compound & space group & case & functional & remark & result \\
\hline
thallium cadmium zinc fluoride Tl₂CdZnF₆ & P4/mmm & - & r²SCAN & - & d_NN(Zn–F) 1.94 angstrom; d_NN(Cd–F) 2.15 angstrom; d_NN(Tl–F) 2.94 angstrom \\
CrZr2NbN4 & I-4m2 & - & PET-OMat-S (machine-learned potential) & - & C44 68.66 GPa; isotropic Poisson ratio (VRH) 0.325; longitudinal wave speed c_L in a polycrystal 7.529 km s⁻¹; polycrystalline transverse sound velocity 3.831 km s⁻¹; θ_D from the mean sound velocity 571.2 K \\
LaCuOS & P4/nmm & interstitial H, in the growth that favours it most & r2SCAN with HSE06 band edges & - & defect formation enthalpy with the Fermi energy at midgap 2.06 eV \\
alpha-alumina & R3̄c & complex formed by carbon at the oxygen position and copper at an interstitial site & HSE & C_O–Cu_i(+4) may not be converged; a level of C_O–Cu_i may be missing & total magnetization for charge state q = +4 1 Bohr magnetons \\
intermetallic Pd₆GaSn₂ & P6̄2m & 119Sn Mössbauer parameters & r²SCAN & - & Sn IS vs. CaSnO₃ or SnO₂ 1.62 mm/s; Mössbauer quadrupole splitting of tin -1.10 mm/s; principal component of the electric field gradient at the tin site 13.3 ×10²¹ V/m²; η_Q(Sn) 0.00 \\
Ca₂Pd₄Ge₃Bi & P4̄m2 & - & r²SCAN & - & ⟨q_Bader⟩(Ca) 1.46 e; ⟨q_Bader⟩(Pd) -0.72 e; ⟨q_Bader⟩(Ge) -0.04 e; ⟨q_Bader⟩(Bi) 0.09 e \\
intermetallic La₂Ni₂Pt₅In & P4/mbm & - & r²SCAN & - & E_form -0.83 eV atom⁻¹ \\
calcium aluminum silicide Ca₃Al₄Si₂ & C2/m & - & r²SCAN & - & ρλ product along the least favorable axis 35.7 ×10⁻¹⁶ Ω m² \\
Li₃BaSr₂BiSb₂ & Amm2 & - & r2SCAN shifted to the HSE06 gap with spin–orbit coupling & - & calculated absorption edge offset above E_g 0.58 eV; direct absorption onset at α = 10 μm⁻¹ 2.09 eV; direct absorption coefficient at 589 nm 11 per μm; ideal solar cell efficiency for a 0.5 μm thick absorber with direct absorption only 21.0 % \\
PrRu4P12 & Im-3 & - & AM05 & - & volume 15.1 Å3/atom \\
zircon scandium vanadate & - & - & r²SCAN & - & κ_L along a at 300 K (BTE, r2SCAN) 3.98 W/mK; lattice thermal cond. κ_latt ∥ b (T = 300 K, r2SCAN, Boltzmann eq.) 3.98 W/mK; r2SCAN BTE lattice thermal conductivity along c at 300 K 3.77 W/mK; phonon mean free path at 50% cumulative lattice thermal conductivity at 300 K (BTE, r2SCAN) 3.2 nm; Tr(κ_L)/3 of the isotopically pure material at 300 K (BTE, r2SCAN functional) 3.92 W/mK; Γ_4ph/Γ_total of heat-carrying phonons at 300 K (r2SCAN, BTE) 14.2 % \\
magnesium mercury telluride MgHg₂Te₃ & Cc & lithium at an interstitial site & a hydrogen-like model (on r2SCAN+rVV10's band mass) & a hydrogen-like estimate & E_C − E_D 0.01 eV; deepest defect level measured from the nearest band edge 0.01 eV \\
amorphous Si60H40 at 2.170 g/cm³ & - & - & r2SCAN+rVV10 & a learned potential made the glass & Cahill–Pohl κ_min at 300 K 1.2 W/mK; high-temperature minimum thermal conductivity (Cahill model) 1.5 W/mK; longitudinal acoustic velocity 7.15 km s⁻¹; transverse sound velocity 3.92 km s⁻¹ \\
lanthanum nickel copper silicide La₂NiCuSi₄ & Amm2 & - & r²SCAN & metallic, and in good metals electrons carry most of the heat & bulk/shear modulus ratio 1.55; longitudinal sound velocity 5.86 km s⁻¹; S-wave velocity V_S 3.45 km s⁻¹; average sound velocity 3.83 km s⁻¹; T_D 432 K; theoretical minimum κ_L 1.0 W/mK \\
Zn₂SiS₄ & I4̄ & - & HSE & - & calculated VBM–CBM gap 3.86 eV \\
niobium vanadium oxide NbV₃O₁₀ & P4̄m2 & free holes & HSE06 with spin–orbit coupling & - & peak relaxation-time-normalized power factor at 300 K 6.1 ×10¹⁰ W/(m K² s); peak relaxation-time-normalized power factor at 600 K 14 ×10¹⁰ W/(m K² s); peak relaxation-time-normalized power factor at 900 K 20 ×10¹⁰ W/(m K² s) \\